Calculated properties

Within r2SCAN, CuAuGa$_{2}$Se$_{4}$ (space group No. 121) is found to have a solar-weighted absorptance of an optically thick sample of 71 %, a daylight transmittance of a 10 nm film of 61 %, a hyperbolic spectral bandwidth Δ(ħω) of 0.00 eV and an average interband dielectric loss factor ε″ over the 800–2500 nm band of 3.6.
Within r2SCAN, La$_{2}$MgIrO$_{6}$ (space group No. 148) is found to have a solar-weighted absorptance of an optically thick sample of 84 %, a daylight transmittance of a 10 nm film of 89 % and an average interband dielectric loss factor ε″ over the 800–2500 nm band of 1.8.
TaAs (space group No. 109) was studied in r2SCAN, where its solar-weighted absorptance of an optically thick sample equals 51 %, its daylight transmittance of a 10 nm film equals 24 %, its hyperbolic spectral bandwidth Δ(ħω) equals 0.00 eV and its average interband dielectric loss factor ε″ over the 800–2500 nm band equals 27.
VPN3 (space group Amm2) was studied in r2SCAN, where its solar-weighted absorptance of an optically thick sample equals 73 %, its daylight transmittance of a 10 nm film equals 57 %, its hyperbolic spectral bandwidth Δ(ħω) equals 0.05 eV and its average interband dielectric loss factor ε″ over the 800–2500 nm band equals 2.8.
Within r2SCAN, Na$_{3}$N (space group No. 62) is found to have a solar-weighted absorptance of an optically thick sample of 72 %, a daylight transmittance of a 10 nm film of 52 %, a hyperbolic spectral bandwidth Δ(ħω) of 0.00 eV and an average interband dielectric loss factor ε″ over the 800–2500 nm band of 5.7.